Computed values

Br3CsRbTl in #11
functional: r2SCAN+rVV10 shifted to the HSE06 gap
direct absorption edge (α = 1 μm⁻¹): 4.19 eV
calculated energy difference ΔE (absorption onset minus band gap): 0.11 eV
direct absorption edge (α = 10 μm⁻¹): 4.89 eV
direct absorption coefficient at 589 nm: 0.00 per μm
ideal solar cell efficiency for a 0.5 μm thick absorber with direct absorption only: 0.0 %

Mn6NiGaN2 in Fm-3m
functional: r2SCAN meta-GGA
real relative permittivity (n² − k²) at 633 nm: 8.9
imaginary permittivity ε″ at 633 nm: 17

PPt3Sr in #99
functional: r2SCAN meta-GGA
shortest Pt–P distance: 2.25 angstrom
shortest Sr–Pt distance: 3.02 angstrom

Rh4Ru5 in #139
functional: r2SCAN meta-GGA
reflectivity at 450 nm: 77 %
reflectivity at 550 nm: 79 %
reflectivity at 633 nm: 79 %
reflectivity at 650 nm: 79 %

AlYZr2 in #123
functional: DFT (PBEsol)
lowest q = 0 optical phonon frequency ν_opt (minus sign if imaginary): 141.9 cm^-1
phonon-limited in-plane resistivity ρab at 300 K: 54.38 micro-ohm cm
ρph(300 K) along c: 31.52 micro-ohm cm
EPC constant λ: 0.250
electron mean free path (EMFP) at 300 K: 6.289 nm

amorphous Si62Mg38 oxynitride with 55% N
functional: r2SCAN+rVV10
remark: a learned potential made the glass
vibrational specific heat (harmonic, T = 100 K): 0.227 kJ/(kg K)
vibrational specific heat (harmonic, T = 150 K): 0.396 kJ/(kg K)
vibrational specific heat (harmonic, T = 200 K): 0.543 kJ/(kg K)
vibrational specific heat (harmonic, T = 250 K): 0.665 kJ/(kg K)
vibrational specific heat (harmonic, T = 300 K): 0.765 kJ/(kg K)
vibrational specific heat (harmonic, T = 400 K): 0.909 kJ/(kg K)

WS1.744O0.256 in R3m, random alloy
functional: HSE06 hybrid DFT
energy gap Eg from the VBM to the CB valley at k ≈ (0.17, 0.17, 0): 1.71 eV

BaCdF6Sr in #44
functional: DFT (PBEsol)
static dielectric constant: 10

FeB4 in Pnnm
functional: r2SCAN meta-GGA
ε2^inter(0.5 eV): 29
ε2^inter(0.75 eV): 21
ε2^inter(1 eV): 17
ε2^inter(1.25 eV): 16
ε2^inter(1.5 eV): 11
ε2^inter(2 eV): 5.3

AlPtRuW in #216
functional: PET-OMat-S (machine-learned potential)
mean atomic volume: 15 Å3/atom

PuSe2IBr in P-1
functional: r2SCAN+rVV10 shifted to the HSE06 gap
refractive index for 589 nm light polarised at an angle of 28° to the a-axis: 2.10
n (λ = 589 nm, E at 62° to b): 2.33
refractive index at 589 nm at 48° to the c axis: 2.69

FeSb3(PO4)6 in R3
functional: HSE06 hybrid DFT
largest absolute integrated magnetization in any Fe atomic sphere: 4.13 μB

MnNPTh in #129
functional: r2SCAN meta-GGA
conduction-band effective mass: 2.60 m₀

Fm-3m NbC(100) on F-43m AlSb(100)
functional: r2SCAN+rVV10 with HSE06 band edges
remark: this method failed a lab check: a barrier's change between two metals on one substrate
n-SBH: 1.25 eV
p-SBH: 0.305 eV

GeO8Sn3 in #71
functional: HSE06 hybrid DFT
calculated Eg^dir: 2.88 eV
calculated E_gap with SO coupling: 2.88 eV

Ag3Au8In2 in #65
functional: r2SCAN meta-GGA
worst-axis resistivity scaling figure of merit ρ0 × λ: 15.2 ×10⁻¹⁶ Ω m²

C2Na5Ni2O14P2 in #6
functional: r2SCAN+U
electron eff. mass (17° off the (100) normal): 24 m₀

AlLuSi in #63
functional: r2SCAN meta-GGA
44 component of the elastic stiffness tensor in Voigt notation: 65.0 GPa
55 component of the elastic stiffness tensor in Voigt notation: 58.3 GPa
66 component of the elastic stiffness tensor in Voigt notation: 98.3 GPa

KBaIn2Nb4O12 in R-3m
functional: r2SCAN meta-GGA
shear modulus μ: 102 GPa
elastic modulus: 259 GPa

CrHoO6Te in #163
functional: r2SCAN+U
Curie-Weiss temperature ΘCW (4f moments not included): -32 K

KBi3O4I2 in Amm2
functional: r2SCAN shifted to the HSE06 gap+SOC
calculated energy difference ΔE (absorption onset minus band gap): 0.21 eV
direct absorption edge (α = 10 μm⁻¹): 2.90 eV
direct absorption coefficient at 589 nm: 0.00 per μm
ideal solar cell efficiency for a 0.5 μm thick absorber with direct absorption only: 14.7 %

(01-12) Fe6InLaPt2Sb24 surface in #148, no spin
functional: r2SCAN meta-GGA
remark: may be polar
surface energy γ: 1.0 J/m2

HfNp2S6Tl2 in #12
functional: r2SCAN+rVV10
mh* (∥ b): 5.7 m₀
effective hole mass parallel to a: 6.3 m₀

As6Ca3Sc2U in #12
functional: r2SCAN meta-GGA
Sc-site Vzz: 0.29 ×10²¹ V/m²
quadrupole asymmetry parameter for scandium: 0.01
Sc quadrupolar coupling magnitude: 1.52 MHz
highest ν_NQR(Sc): 0.325 MHz